DFT results

When Bi on Te's site in LaBi3Te6 in P21/m (site 2e at 0.12 0.25 0.48, in the growth that favours it most) is calculated with r²SCAN+rVV10 with HSE06 band edges, the formation energy with Fermi level in mid gap is 0.41 eV. When Rb2PaI5Cl in I4mm, no. 107 is calculated with r²SCAN+rVV10, the energy above hull is 29 meV/atom, the cohesive energy is 3.48 eV/atom, the density is 4.56 g/cm³ and the formation energy with spin-orbit coupling is -1.567 eV/atom. We ran CAM-B3LYP on ordered RbKSe0.5S0.5 in Pmn21, no. 31 (-0.5% biaxial strain in the (010) plane) and found that its calculated band gap is 5.71 eV. When TiNbW2N4 in Pmm2 is calculated with PBEsol, the density of states within about 0.2 eV of the Fermi level is 0.308 states/eV per atom, the shear modulus (Hill average) is 219.7 GPa, the Young's modulus (Hill average) is 546.8 GPa, the Poisson's ratio (Hill average) is 0.244, the longitudinal speed of sound in a polycrystal is 7.462 km/s and the transverse speed of sound in a polycrystal is 4.340 km/s. We ran r²SCAN with HSE06 band edges on Al_Zn in BaZn2(AsO4)2 in P21/c, no. 14 (site 4e at 0.08 0.69 0.06, in the growth that favours it most) and found that its formation energy with Fermi level in mid gap is -0.34 eV. When Ge3Sb4O12 in I-43d is calculated with r2SCAN, the highest polar longitudinal frequency is 856 cm-1. We ran r2SCAN on WMnCoIr in Pmmm, no. 47 and found that its permittivity at 633 nm (ε1) is 7.7 and its permittivity at 633 nm (ε2) is 42. When BiGa2Al(BO3)4 in C2, no. 5 (at 600 K) is calculated with r2SCAN, the frequency below which heat is carried in 100 nm grains (50%) is 98 cm-1 and the frequency below which heat is carried in 100 nm grains (90%) is 299 cm-1. We ran r²SCAN+rVV10 on C11H10ClNO3 in P21, no. 4 and found that its hole mass (at 2° from the normal to the ab plane) is 30 m_e and its hole mass (along b) is 35 m_e. When BaSiAs2 in I-42d, no. 122 (temperature: 600, bands: hse06, carriers: holes, doping: 19) is calculated with AMSET without the carriers' screening of phonons (r²SCAN's bands fitted to HSE06's, with spin-orbit coupling), the Seebeck coefficient with 10¹⁹ holes per cm³ at 600 K by AMSET is 273 μV/K, the peak power factor with holes at 600 K by AMSET is 5.9 μW/(cm K²), the peak power factor with holes at 600 K by AMSET along the best axis is 8.7 μW/(cm K²), the ratio of the best axis's peak power factor with holes at 600 K by AMSET to the worst axis's at that doping is 1.9 and the peak figure of merit with holes at 600 K for an assumed lattice is 0.28. When Ba4InTe5 in I4, no. 79 is calculated with r²SCAN+rVV10, the calculated least direct gap is 0.36 eV and the calculated band gap with spin-orbit coupling is 0.19 eV. We ran HSE06 on Ca2MgSbO6 in P21/c, no. 14 and found that its sizes of the largest moments within atomic spheres (O) is 0.23 μB. When La2PtAu3Ga4 in P-4m2 is calculated with r2SCAN, the reflectance (450 nm) is 46 %, the reflectance (550 nm) is 59 %, the reflectance (633 nm) is 59 % and the reflectance (650 nm) is 60 %. We ran r2SCAN on monoclinic Ga2S3 in Cc, no. 9 (remark: signs depend on the cell's orientation) and found that its Pockels coefficient (r33) is 4.13 pm/V, its Pockels coefficient (r13) is -2.74 pm/V, its Pockels coefficient (r51) is -1.52 pm/V, its Pockels coefficient (r23) is -1.18 pm/V, its Pockels coefficient (r42) is -1.12 pm/V and its Pockels coefficient (r31) is -0.80 pm/V. When ordered CuGa0.5Al0.5S2 in I-4, no. 82 is calculated with r2SCAN, the vibrational free energy (50 K) is 43 meV/atom, the vibrational free energy (100 K) is 40 meV/atom, the vibrational free energy (200 K) is 25 meV/atom, the vibrational free energy (298 K) is 1 meV/atom, the vibrational free energy (600 K) is -114 meV/atom and the vibrational free energy (1000 K) is -325 meV/atom. We ran r²SCAN+rVV10 on CsKPuCl6 in P-31c, no. 163 and found that its effective density of valence states at 300 K is 4.6e+20 per cm³, its distance to the next valence band of its spin is 0.00 eV and its distance to the valence top of the other spin is 0.75 eV.